Computed values

With r²SCAN+rVV10 with HSE06 band edges, we obtain for the V_Ga defect in Ga1 S3 Y1 (Ama2) (remark: further charges may be stable) a unpaired electrons (charge +3) of 0.00, a unpaired electrons (charge +1) of 0.00, a unpaired electrons (charge -1) of 0.00, a unpaired electrons (charge -2) of 1 and a unpaired electrons (charge -3) of 0.00.
With r²SCAN+rVV10, we obtain for the (10-1) surface plane of Gd3 I3 Mn1 (P21/m) (I termination above I and Gd) a moment within spheres of topmost atoms (Gd) of 7.40 μB and a moment within spheres of topmost atoms (Mn) of 3.43 μB.
Calculations on Al3 Mn2 Si2 (Cm) with DFT (r2SCAN) (remark: metallic, and in good metals electrons carry most of the heat) yield a bulk over shear modulus of 1.25, a longitudinal sound speed of 7.61 km/s, a transverse sound speed of 4.73 km/s, a mean sound speed of 5.22 km/s, a Debye temperature of 658 K and a minimum lattice thermal conductivity of 1.7 W/(m K).
Calculations on ZrPd2In (Fm-3m) with SevenNet-l3i5 (machine-learned potential) yield a formation energy of -0.7 eV/atom.
With r²SCAN+rVV10, we obtain for P63/mmc V2AlC(0001) on F-43m ZnS(111)B, fit 2 a shortest distance across of 2.29 Å and an interface dipole of -0.382 eV.
Calculations on the S_O-Mg_Hf associate in monoclinic HfO2 with hybrid DFT (HSE06) (remark: Mg_Hf–S_O(+6) may not be converged; shallow levels aren't counted) yield a highest stable charge of 6 e.
Calculations on Ca2 O6 Sb1 Sc1 (C2/m) with r²SCAN shifted to the HSE06 gap yield a refractive index at long wavelengths of 1.89, an electronic permittivity of 3.59, a refractive index at 589 nm of 1.92, a birefringence at long wavelengths of 0.020, a birefringence at 589 nm of 0.021 and a Abbe number of 46.
Calculations on Ga1 O3 Sc1 (P63cm) with hybrid DFT (HSE06) yield a calculated least direct gap of 5.10 eV and a calculated band gap with spin-orbit coupling of 4.99 eV.